Simulation summary

Stillinger-Weber (force field) gives Cd2SeS in P3m1 a volume of the conventional unit cell of 104.9 Å³, a number of atoms in the cell of 4 and a volume per atom of 26.23 Å³.
r2SCAN meta-GGA predicts that Fe2IrGa in No. 123 has a volume of the conventional unit cell of 52.64 Å³, a number of atoms in the cell of 4 and a volume per atom of 13.16 Å³.
HISS gives ScInZr2O4 in No. 65 a unit cell volume of 208.4 Å³ and a number of formula units Z of 2.
DFT (PBEsol) gives InAl5SbAs5 in P3m1 a unit cell volume of 297.1 Å³ and a number of atoms in the cell of 12.
N12 gives LaAu2Ag2 in No. 139 a volume of the unit cell of 218.3 Å³ and a number of atoms in the cell of 10.
PET-OMAD-S (machine-learned potential) gives MgSc2N in No. 194 a volume of the conventional unit cell (Z = 2) of 138.2 Å³.
DFT (PBE) predicts that Ba2Co3As2P2 in No. 72 has a volume of the unit cell (36 atoms) of 818.6 Å³ and a volume per atom of 22.74 Å³.
r2SCAN meta-GGA gives ZrTiGe in I4/mmm a cell volume (12 atoms) of 219.2 Å³.